According to r2SCAN+rVV10 with HSE06 band edges, Sr<sub>3</sub>P<sub>4</sub>(100) on top of AlSb(100) has a valence offset (film less substrate) of -0.46 eV and a conduction offset (film less substrate) of -0.51 eV.
At the r2SCAN+rVV10 with HSE06 band edges level, AgScSe<sub>2</sub>(10-10) on top of Na<sub>2</sub>Se(110) shows a valence offset (film less substrate) of 1.27 eV and a conduction offset (film less substrate) of -0.33 eV.
At the r2SCAN+rVV10 with HSE06 band edges level, F-43m AlAs(110) on I-42d AgInS2(110), fit 2 (remark: this method missed its lab check) shows a valence offset (film less substrate) of 0.29 eV and a conduction offset (film less substrate) of 0.81 eV.
At the r2SCAN+rVV10 with HSE06 band edges level, ZnTe(110) on top of BAs(110) shows a valence offset (film less substrate) of -0.77 eV and a conduction offset (film less substrate) of -0.49 eV.
At the r2SCAN+rVV10 with HSE06 band edges level, cubic CdSe(110) on top of MgB<sub>4</sub>(101) shows a valence offset (film less substrate) of -1.96 eV and a conduction offset (film less substrate) of -1.24 eV.
According to r2SCAN+rVV10 with HSE06 band edges, rhombohedral InSe(0001) on top of SrGeTeO<sub>6</sub>(0001) has a valence offset (film less substrate) of 0.619 eV and a conduction offset (film less substrate) of -3.50 eV.
According to r2SCAN+rVV10 with HSE06 band edges, R3m BaTiO3(11-20) on Pmmm KAuO2(010) has a valence offset (film less substrate) of -0.933 eV and a conduction offset (film less substrate) of -0.166 eV.
At the r2SCAN+rVV10 with HSE06 band edges level, HfSe<sub>2</sub>(0001) on top of rhombohedral MoS<sub>2</sub>(0001) shows a valence offset (film less substrate) of -0.02 eV and a conduction offset (film less substrate) of -0.43 eV.
According to r2SCAN+rVV10 with HSE06 band edges, GaSe(0001) [P6<sub>3</sub>/mmc] on top of MoSe<sub>2</sub>(0001) has a valence offset (film less substrate) of -0.113 eV and a conduction offset (film less substrate) of 0.279 eV.
At the r2SCAN+rVV10 with HSE06 band edges level, tetragonal BaTiO<sub>3</sub>(100) on top of Si(100) (remark: this method missed its lab check) shows a valence offset (film less substrate) of -2.00 eV and a conduction offset (film less substrate) of 0.17 eV.
At the r2SCAN+rVV10 with HSE06 band edges level, cubic CdS(100) on top of CdSnP<sub>2</sub>(100), fit 2 (remark: not checked against measurements) shows a valence offset (film less substrate) of -0.68 eV and a conduction offset (film less substrate) of 0.23 eV.
According to r2SCAN+rVV10 with HSE06 band edges, I-42m Cu2CdSiTe4(001) on Ima2 Ba2In2O5(100) has a valence offset (film less substrate) of 0.840 eV and a conduction offset (film less substrate) of -0.200 eV.